Calculated properties

r2SCAN meta-GGA run on TiMn4Sn [F-43m] finished: shear elastic modulus = 62.2 GPa, elastic modulus = 137 GPa, Poisson's ratio σ = 0.10, calculated density = 7.32 g/cm^3, K = 56.8 GPa, universal anisotropy = 0.12
r2SCAN meta-GGA run on Nb6VNi [I4/mmm] finished: shear elastic modulus = 44.1 GPa, elastic modulus = 122 GPa, Poisson's ratio σ = 0.38, calculated density = 8.34 g/cm^3, K = 172 GPa, universal anisotropy = 0.09
r2SCAN meta-GGA run on SrRh4Ge6 [I-42m] finished: shear elastic modulus = 59.6 GPa, elastic modulus = 156 GPa, Poisson's ratio σ = 0.31, calculated density = 7.89 g/cm^3, K = 133 GPa, universal anisotropy = 1.9
r2SCAN meta-GGA run on YZn10Al2 [Fmmm] finished: shear elastic modulus = 57.7 GPa, elastic modulus = 143 GPa, Poisson's ratio σ = 0.24, calculated density = 6.57 g/cm^3, K = 91.1 GPa, universal anisotropy = 0.22